crystal	symmetry	system	theory	remark	result
RuCo2ZrB	P4/mmm, tetragonal	-	DFT-r2SCAN	-	σ_abs/V for a small spherical nanoparticle in water at λ = 400–700 nm 8.3 μm²/μm³; σ_abs/V for a small spherical nanoparticle in water at λ = 700–1350 nm 3.3 μm²/μm³
CdBi2Se2S2	R-3m, rhombohedral	-	r2SCAN+D4	-	net magnetization 0.00 μB/atom
OsNiBi2O8	P-1, triclinic	-	r2SCAN+U	-	average Bader charge of Bi 2.11 e; average Bader charge of Ni 1.41 e; average Bader charge of Os 2.80 e; average Bader charge of O -1.05 e
Sr2BiNbO6	Pn-3	-	DFT-r2SCAN	-	D_calc 6.38 g/cm³
AgCoF4	Cmmm	(010) surface, 7.2 Å film	MACE-MPA-0 (machine-learned potential)	not the ground state	surface energy γ 0.06 J m⁻²
Ga6Ni4Fe	Immm, orthorhombic	double counting: fixed, bands: pbesol, kelvin: 600	PBEsol+DMFT at 600 K with a fixed double counting, paramagnetic	-	paramagnetic DMFT band gap 0.0 eV; mass enhancement m*/m from DFT+DMFT 1.67; DMFT Sommerfeld coefficient C_el/T per formula unit 18.7 mJ/(mol K²); largest PM-state long-lived site magnetic moment along one axis calculated with DMFT 0.80 Bohr magnetons; largest equal-time local moment along one axis in DMFT 1.86 Bohr magnetons
IrNbTaTi	F-43m, cubic	ε_biax = -0.5% in the (001) plane	DFT-PBEsol	-	calculated band-gap energy 0.00 eV
Zn2Cu2Ni3	C2/m, monoclinic	-	DFT-r2SCAN	metallic, and in good metals electrons carry most of the heat	B/G ratio 2.78; longitudinal sound velocity 5.26 km s⁻¹; speed of sound (transverse waves) 2.60 km s⁻¹; v_m 2.91 km s⁻¹; Debye temperature 385 K; κ_L,min 1.1 W/m·K